Simulation summary

## SnAgNb4C2 in P-6m2
r2SCAN+D3(BJ) results
conventional cell volume: 122.4 Å³
number of atoms in the cell: 8